Calculated properties

ω-Ta by DFT (PBEsol) → conventional cell volume 54.10 Å³, number of atoms in the cell 3